DFT results

At the r2SCAN+rVV10 level, AcCu2In (Fm-3m) shows an atomic volume of 21.6 A^3/atom. At the r2SCAN+U level, BaYMn2O5 (P4/nmm) shows a Vzz(Ba) of 11.1 ×10²¹ V/m², an EFG asymmetry parameter η at the Ba site of 0.00, an absolute value of eQV_zz/h at the barium nucleus of 63.5 MHz, a position of the highest-frequency peak in the barium NQR spectrum of 31.7 MHz and a Vzz(Y) of -0.04 ×10²¹ V/m². At the r2SCAN meta-GGA level, CaY2Sc (R3m) shows a total magnetic moment per atom of 0.05 Bohr magnetons per atom. According to r2SCAN meta-GGA, Na2HoMoO4(PO4) (Ibca) (remark: 4f levels left out) has an energy above the hull (EAH) of 21 meV per atom and a crystal density of 4.19 g/cm^3.